DFT results

Compound & Symmetry & Functional & Result \\
\hline
Y4PSbBi2 & P2/m & PET-MAD-S 1.6 (machine-learned potential) & unit cell volume 230.2 Å³; number of formula units Z 1; volume per atom 28.78 Å³ \\
MgZn5O6 & P31m & r2SCAN & unit cell volume (Z = 1) 141.7 Å³ \\
karrooite (MgTi2O5) & Cmcm & GFN1-xTB (tight binding) & unit cell volume 318.3 Å³; number of atoms in the cell 32 \\
TaNbC2 & R-3m & PBEsol & unit cell volume (hexagonal axes) 131.8 Å³; number of formula units Z 3 \\